Computed values

With a test of r²SCAN's magnetic order (no splitting calculated), we obtain for VCrBO5 (C2/c) (remark: not an altermagnet) an average altermagnetic spin splitting (HSE06) of 0.000 eV.